LDA gives MgZnSnO4 (Imma) a unit cell volume (Z = 4) of 313.1 Å³.